First-principles data

At the r2SCAN+rVV10 level, Ga2CrS4 (space group P-1) shows an energy cost of exfoliation per unit area (ΔE_exf) of 16.5 meV Å⁻², an exfoliation energy of 27 meV atom⁻¹, a depth of the monolayer valence band maximum below the vacuum level of 4.01 eV and an electron affinity of an isolated layer of 3.76 eV.
According to optB86b-vdW, Sb2Te2S (space group R-3m) has an energy cost of exfoliation per unit area (ΔE_exf) of 23.2 meV Å⁻², an IP of the freestanding monolayer of 5.132 eV, a net magnetic moment per unit area of a freestanding monolayer of 0 μB per nm², a computed monolayer Eg,dir − Eg of 0.27 eV and a computed Eg(monolayer) − Eg(bulk) of 0.76 eV.
At the r2SCAN+D4 level, ZrTaS4 (space group P2/m) shows an energy cost of exfoliation per unit area (ΔE_exf) of 16.4 meV Å⁻² and an exfoliation energy without dispersion correction of 5.3 meV Å⁻².
At the r2SCAN+rVV10 level, GdSI (space group Pmmn) shows an energy cost of exfoliation per unit area (ΔE_exf) of 11.6 meV Å⁻².